Simulation summary

compound & space group & system & theory & result \\
\hline
Au1 O8 Rb1 S2 & P-1 & at 300 K & r2SCAN & lattice thermal conductivity along the b axis within a single 100 nm grain 0.60 W m-1 K-1; κL along c in a single 100 nm grain 0.80 W m-1 K-1 \\
X2-Sc2SiO5 & C2/c & at 300 K & r2SCAN & intragranular κ_lat along the a axis (grain size 100 nm) 3.2 W m-1 K-1; lattice thermal conductivity along the b axis within a single 100 nm grain 2.8 W m-1 K-1; κL along c in a single 100 nm grain 2.8 W m-1 K-1 \\
BaAgAs (barium silver arsenide) & P63/mmc & at 300 K & r2SCAN+rVV10 & intragranular κ_lat along the a axis (grain size 100 nm) 2.6 W m-1 K-1; lattice thermal conductivity along the b axis within a single 100 nm grain 2.6 W m-1 K-1; κL along c in a single 100 nm grain 2.0 W m-1 K-1 \\
tristrontium aluminate (Sr3Al2O6) & I4/mmm & at 300 K & r2SCAN & intragranular κ_lat along the a axis (grain size 100 nm) 7.8 W m-1 K-1; lattice thermal conductivity along the b axis within a single 100 nm grain 7.8 W m-1 K-1; κL along c in a single 100 nm grain 3.8 W m-1 K-1 \\
KTbS2 (potassium terbium sulfide) & R-3m & at 300 K & r2SCAN+rVV10 & intragranular κ_lat along the a axis (grain size 100 nm) 4.5 W m-1 K-1; lattice thermal conductivity along the b axis within a single 100 nm grain 4.5 W m-1 K-1; κL along c in a single 100 nm grain 1.7 W m-1 K-1 \\
ordered Mg0.5Hg0.5Te & Pmn21 & at 300 K & r2SCAN+rVV10 & intragranular κ_lat along the a axis (grain size 100 nm) 0.83 W m-1 K-1; lattice thermal conductivity along the b axis within a single 100 nm grain 0.40 W m-1 K-1; κL along c in a single 100 nm grain 0.48 W m-1 K-1 \\
As2 Co1 O4 & P42/m & at 300 K & r2SCAN+U & intragranular κ_lat along the a axis (grain size 100 nm) 2.8 W m-1 K-1; lattice thermal conductivity along the b axis within a single 100 nm grain 2.8 W m-1 K-1; κL along c in a single 100 nm grain 5.2 W m-1 K-1 \\
O8 P1 V1 Y2 & I-4m2 & at 300 K & r2SCAN & intragranular κ_lat along the a axis (grain size 100 nm) 5.4 W m-1 K-1; lattice thermal conductivity along the b axis within a single 100 nm grain 5.4 W m-1 K-1; κL along c in a single 100 nm grain 7.8 W m-1 K-1 \\
KSmTe2 (potassium samarium telluride) & R-3m & at 300 K & r2SCAN+rVV10 & intragranular κ_lat along the a axis (grain size 100 nm) 2.9 W m-1 K-1; lattice thermal conductivity along the b axis within a single 100 nm grain 2.9 W m-1 K-1; κL along c in a single 100 nm grain 1.4 W m-1 K-1 \\
Ag4 Ni3 O10 Sb2 & C2/m & at 600 K & r2SCAN+U & intragranular κ_lat along the a axis (grain size 100 nm) 3.9 W m-1 K-1; lattice thermal conductivity along the b axis within a single 100 nm grain 3.4 W m-1 K-1; κL along c in a single 100 nm grain 5.1 W m-1 K-1 \\
Er2Si2O7 & C2/m & at 300 K & r2SCAN & intragranular κ_lat along the a axis (grain size 100 nm) 6.7 W m-1 K-1; lattice thermal conductivity along the b axis within a single 100 nm grain 3.5 W m-1 K-1; κL along c in a single 100 nm grain 4.9 W m-1 K-1 \\
BaMg3TiN4 & Cm & at 600 K & r2SCAN & intragranular κ_lat along the a axis (grain size 100 nm) 2.7 W m-1 K-1; lattice thermal conductivity along the b axis within a single 100 nm grain 4.7 W m-1 K-1; κL along c in a single 100 nm grain 2.6 W m-1 K-1 \\